r2SCAN with spin–orbit coupling run on PdSO3 [P21/m], holes (remark: The undoped crystal's own electrons and holes change the coefficient by 10 μV/K or more up to 10¹⁹ per cm³ at 900 K, and the second set's often at heavier doping and lower temperature too. Those values hang on the gap, and on giving electrons and holes the same relaxation time. r2SCAN usually makes a gap too narrow. HSE06 gives these bands a gap of 2.38 eV) finished: Seebeck coefficient α for a doping density of 1e+18/cm³ at 900 K = 44 μV/K, Seebeck coefficient α for a doping density of 1e+19/cm³ at 900 K = 568 μV/K, Seebeck coefficient α for a doping density of 1e+20/cm³ at 900 K = 389 μV/K, Seebeck coefficient α for a doping density of 1e+21/cm³ at 900 K = 200 μV/K